formula  symmetry  functional  remark  result
LuFe2B2  I4/mmm  r²SCAN  -  unit cell volume (Z = 2) 110.1 Å³
La2Pd2Cu  Immm  r²SCAN  -  unit cell volume 222.7 Å³; number of atoms in the cell 10
Y2ScInO  P4/mmm  mBEEF  -  unit cell volume 102.9 Å³; number of atoms in the cell 5; volume per atom 20.58 Å³
Ba1 I6 K1 Rb1 Sr1  R3  LDA  doubtful: it relaxed to a cell whose proportions differ from the given one's by over 8%  unit cell volume (hexagonal axes) 1307 Å³; number of formula units Z 3